r²SCAN shifted to the HSE06 gap predicts that LiCaAlN$_2$ (P2$_1$/c, No. 14) has an onset of direct absorption at 1 per μm of 4.35 eV, a theoretical onset above band gap of 0.33 eV, an onset of direct absorption at 10 per μm of 4.63 eV, a direct absorption at 589 nm of 0.00 per μm and an efficiency of an ideal solar cell 0.5 μm thick by direct absorption of 0.0 %. r²SCAN+rVV10 shifted to the HSE06 gap predicts that Rb2ZnBr4 (P21/c) has an onset of direct absorption at 1 per μm of 5.13 eV, a theoretical onset above band gap of 0.07 eV, an onset of direct absorption at 10 per μm of 5.80 eV, a direct absorption at 589 nm of 0.00 per μm and an efficiency of an ideal solar cell 0.5 μm thick by direct absorption of 0.0 %. r²SCAN+rVV10 shifted to the HSE06 gap gives LiCa2Br5 (Cmcm) an onset of direct absorption at 1 per μm of 6.05 eV, a theoretical onset above band gap of 0.37 eV, an onset of direct absorption at 10 per μm of 6.23 eV, a direct absorption at 589 nm of 0.00 per μm and an efficiency of an ideal solar cell 0.5 μm thick by direct absorption of 0.0 %. r²SCAN+rVV10 shifted to the HSE06 gap gives C$_6$H$_{14}$ClNO$_6$ (P2$_1$, No. 4) an onset of direct absorption at 1 per μm of 7.30 eV, a theoretical onset above band gap of 0.08 eV, an onset of direct absorption at 10 per μm of 8.21 eV, a direct absorption at 589 nm of 0.00 per μm and an efficiency of an ideal solar cell 0.5 μm thick by direct absorption of 0.0 %. r²SCAN+U shifted to the HSE06 gap gives LiCuMnCl4 (Imma) an onset of direct absorption at 1 per μm of 3.98 eV, a theoretical onset above band gap of 0.18 eV, an onset of direct absorption at 10 per μm of 4.62 eV, a direct absorption at 589 nm of 0.00 per μm and an efficiency of an ideal solar cell 0.5 μm thick by direct absorption of 0.0 %. r²SCAN+rVV10 shifted to the HSE06 gap predicts that Cs4CeO4 (C2/m) has an onset of direct absorption at 1 per μm of 4.02 eV, a theoretical onset above band gap of 0.55 eV, an onset of direct absorption at 10 per μm of 4.25 eV, a direct absorption at 589 nm of 0.00 per μm and an efficiency of an ideal solar cell 0.5 μm thick by direct absorption of 0.1 %. r²SCAN+rVV10 shifted to the HSE06 gap gives C21H14ClNO (P-1) an onset of direct absorption at 1 per μm of 3.44 eV, a theoretical onset above band gap of 0.00 eV, an onset of direct absorption at 10 per μm of 3.47 eV, a direct absorption at 589 nm of 0.00 per μm and an efficiency of an ideal solar cell 0.5 μm thick by direct absorption of 1.5 %. r²SCAN shifted to the HSE06 gap gives Tl$_2$GeBr$_2$F$_2$ (I4/mmm, No. 139) an onset of direct absorption at 1 per μm of 3.43 eV, a theoretical onset above band gap of 0.27 eV, an onset of direct absorption at 10 per μm of 3.59 eV, a direct absorption at 589 nm of 0.00 per μm and an efficiency of an ideal solar cell 0.5 μm thick by direct absorption of 1.4 %. r²SCAN+rVV10 shifted to the HSE06 gap gives RbTlPaBr$_6$ (P-31c, No. 163) an onset of direct absorption at 1 per μm of 4.57 eV, a theoretical onset above band gap of 1.29 eV, an onset of direct absorption at 10 per μm of 5.71 eV, a direct absorption at 589 nm of 0.00 per μm and an efficiency of an ideal solar cell 0.5 μm thick by direct absorption of 0.1 %. r²SCAN shifted to the HSE06 gap predicts that Li$_2$DyNpO$_6$ (R-3, No. 148) (remark: 4f levels left out) has an onset of direct absorption at 1 per μm of 3.16 eV, a theoretical onset above band gap of 0.03 eV, an onset of direct absorption at 10 per μm of 4.14 eV, a direct absorption at 589 nm of 0.00 per μm and an efficiency of an ideal solar cell 0.5 μm thick by direct absorption of 2.6 %. r²SCAN+rVV10 shifted to the HSE06 gap predicts that C2H6CuISe (P21/c) has an onset of direct absorption at 1 per μm of 4.12 eV, a theoretical onset above band gap of 0.33 eV, an onset of direct absorption at 10 per μm of 4.39 eV, a direct absorption at 589 nm of 0.00 per μm and an efficiency of an ideal solar cell 0.5 μm thick by direct absorption of 0.0 %. r²SCAN shifted to the HSE06 gap + spin-orbit coupling gives uranyl selenite (P2$_1$/m, No. 11) an onset of direct absorption at 1 per μm of 3.94 eV, a theoretical onset above band gap of 0.17 eV, an onset of direct absorption at 10 per μm of 4.66 eV, a direct absorption at 589 nm of 0.00 per μm and an efficiency of an ideal solar cell 0.5 μm thick by direct absorption of 0.1 %. r²SCAN+U shifted to the HSE06 gap predicts that CrVO4-type titanium(III) phosphate has an onset of direct absorption at 1 per μm of 3.45 eV, a theoretical onset above band gap of 0.21 eV, an onset of direct absorption at 10 per μm of 5.12 eV, a direct absorption at 589 nm of 0.00 per μm and an efficiency of an ideal solar cell 0.5 μm thick by direct absorption of 1.0 %. r²SCAN shifted to the HSE06 gap predicts that BaP$_4$O$_{11}$ (P2$_1$/c, No. 14) has an onset of direct absorption at 1 per μm of 7.95 eV, a theoretical onset above band gap of 0.81 eV, an onset of direct absorption at 10 per μm of 9.04 eV, a direct absorption at 589 nm of 0.00 per μm and an efficiency of an ideal solar cell 0.5 μm thick by direct absorption of 0.0 %. r²SCAN shifted to the HSE06 gap gives CaGe$_4$O$_9$ (C2, No. 5) an onset of direct absorption at 1 per μm of 5.26 eV, a theoretical onset above band gap of 0.09 eV, an onset of direct absorption at 10 per μm of 6.37 eV, a direct absorption at 589 nm of 0.00 per μm and an efficiency of an ideal solar cell 0.5 μm thick by direct absorption of 0.0 %. r²SCAN shifted to the HSE06 gap gives Ga$_3$O$_3$(PO$_4$) (R3m, No. 160) an onset of direct absorption at 1 per μm of 5.67 eV, a theoretical onset above band gap of 0.24 eV, an onset of direct absorption at 10 per μm of 6.74 eV, a direct absorption at 589 nm of 0.00 per μm and an efficiency of an ideal solar cell 0.5 μm thick by direct absorption of 0.0 %. r²SCAN+U shifted to the HSE06 gap gives InGaVF$_6$ (P312, No. 149) an onset of direct absorption at 1 per μm of 3.78 eV, a theoretical onset above band gap of 0.59 eV, an onset of direct absorption at 10 per μm of 5.32 eV, a direct absorption at 589 nm of 0.00 per μm and an efficiency of an ideal solar cell 0.5 μm thick by direct absorption of 1.0 %. r²SCAN+rVV10 shifted to the HSE06 gap predicts that C$_{16}$H$_{18}$Cl$_2$N$_4$ (P-1, No. 2) has an onset of direct absorption at 1 per μm of 4.45 eV, a theoretical onset above band gap of 0.25 eV, an onset of direct absorption at 10 per μm of 5.22 eV, a direct absorption at 589 nm of 0.00 per μm and an efficiency of an ideal solar cell 0.5 μm thick by direct absorption of 0.0 %. r²SCAN+rVV10 shifted to the HSE06 gap predicts that Rb2TlInBr4 (P2/m) has an onset of direct absorption at 1 per μm of 3.71 eV, a theoretical onset above band gap of 0.27 eV, an onset of direct absorption at 10 per μm of 4.23 eV, a direct absorption at 589 nm of 0.00 per μm and an efficiency of an ideal solar cell 0.5 μm thick by direct absorption of 0.7 %. r²SCAN shifted to the HSE06 gap gives ordered Sr$_2$CuW$_{0.2}$Mo$_{0.8}$O$_6$ (C2/m, No. 12) an onset of direct absorption at 1 per μm of 3.30 eV, a theoretical onset above band gap of 0.04 eV, an onset of direct absorption at 10 per μm of 3.86 eV, a direct absorption at 589 nm of 0.00 per μm and an efficiency of an ideal solar cell 0.5 μm thick by direct absorption of 2.2 %. r²SCAN shifted to the HSE06 gap + spin-orbit coupling predicts that LaYO$_2$I$_2$ (P4mm, No. 99) has an onset of direct absorption at 1 per μm of 4.56 eV, a theoretical onset above band gap of 0.45 eV, an onset of direct absorption at 10 per μm of 5.20 eV, a direct absorption at 589 nm of 0.00 per μm and an efficiency of an ideal solar cell 0.5 μm thick by direct absorption of 0.0 %. r²SCAN shifted to the HSE06 gap gives YBi(AsO$_4$)$_2$ (I-4m2, No. 119) an onset of direct absorption at 1 per μm of 4.75 eV, a theoretical onset above band gap of 0.01 eV, an onset of direct absorption at 10 per μm of 5.10 eV, a direct absorption at 589 nm of 0.00 per μm and an efficiency of an ideal solar cell 0.5 μm thick by direct absorption of 0.0 %. r²SCAN+U shifted to the HSE06 gap predicts that Cs3BaMn2F9 (P-3m1) has an onset of direct absorption at 1 per μm of 6.68 eV, a theoretical onset above band gap of 1.16 eV, an onset of direct absorption at 10 per μm of 7.86 eV, a direct absorption at 589 nm of 0.00 per μm and an efficiency of an ideal solar cell 0.5 μm thick by direct absorption of 0.0 %. r²SCAN+rVV10 shifted to the HSE06 gap gives C$_{10}$H$_{14}$Cl$_2$N$_{10}$O (P2/c, No. 13) an onset of direct absorption at 1 per μm of 4.45 eV, a theoretical onset above band gap of 0.00 eV, an onset of direct absorption at 10 per μm of 4.46 eV, a direct absorption at 589 nm of 0.00 per μm and an efficiency of an ideal solar cell 0.5 μm thick by direct absorption of 0.0 %. r²SCAN shifted to the HSE06 gap gives silver hexafluorotantalate (P-31c, No. 163) an onset of direct absorption at 1 per μm of 5.48 eV, a theoretical onset above band gap of 0.05 eV, an onset of direct absorption at 10 per μm of 5.60 eV, a direct absorption at 589 nm of 0.00 per μm and an efficiency of an ideal solar cell 0.5 μm thick by direct absorption of 0.0 %. r²SCAN+rVV10 shifted to the HSE06 gap predicts that C$_{10}$H$_{21}$Cl$_2$N$_3$OPt (P-1, No. 2) has an onset of direct absorption at 1 per μm of 5.08 eV, a theoretical onset above band gap of 0.10 eV, an onset of direct absorption at 10 per μm of 6.39 eV, a direct absorption at 589 nm of 0.00 per μm and an efficiency of an ideal solar cell 0.5 μm thick by direct absorption of 0.0 %. r²SCAN+rVV10 shifted to the HSE06 gap gives AgHg(BF$_4$)F$_2$ (P1, No. 1) an onset of direct absorption at 1 per μm of 4.26 eV, a theoretical onset above band gap of 0.40 eV, an onset of direct absorption at 10 per μm of 5.59 eV, a direct absorption at 589 nm of 0.00 per μm and an efficiency of an ideal solar cell 0.5 μm thick by direct absorption of 0.0 %. r²SCAN shifted to the HSE06 gap predicts that RaNiH$_6$ (R-3m, No. 166) has an onset of direct absorption at 1 per μm of 3.60 eV, a theoretical onset above band gap of 0.17 eV, an onset of direct absorption at 10 per μm of 3.76 eV, a direct absorption at 589 nm of 0.00 per μm and an efficiency of an ideal solar cell 0.5 μm thick by direct absorption of 0.8 %. r²SCAN+rVV10 shifted to the HSE06 gap predicts that FrY$_5$S$_8$ (C2/m, No. 12) has an onset of direct absorption at 1 per μm of 3.37 eV, a theoretical onset above band gap of 0.28 eV, an onset of direct absorption at 10 per μm of 3.86 eV, a direct absorption at 589 nm of 0.00 per μm and an efficiency of an ideal solar cell 0.5 μm thick by direct absorption of 1.6 %. r²SCAN shifted to the HSE06 gap predicts that CsGdO2 (R-3m) has an onset of direct absorption at 1 per μm of 4.14 eV, a theoretical onset above band gap of 0.19 eV, an onset of direct absorption at 10 per μm of 5.77 eV, a direct absorption at 589 nm of 0.00 per μm and an efficiency of an ideal solar cell 0.5 μm thick by direct absorption of 0.0 %. r²SCAN+rVV10 shifted to the HSE06 gap gives InIBr (C2, No. 5) an onset of direct absorption at 1 per μm of 3.22 eV, a theoretical onset above band gap of 0.40 eV, an onset of direct absorption at 10 per μm of 3.37 eV, a direct absorption at 589 nm of 0.00 per μm and an efficiency of an ideal solar cell 0.5 μm thick by direct absorption of 2.3 %. r²SCAN+U shifted to the HSE06 gap gives LaCoTeO$_6$ (P312, No. 149) an onset of direct absorption at 1 per μm of 4.62 eV, a theoretical onset above band gap of 0.13 eV, an onset of direct absorption at 10 per μm of 4.83 eV, a direct absorption at 589 nm of 0.00 per μm and an efficiency of an ideal solar cell 0.5 μm thick by direct absorption of 0.0 %.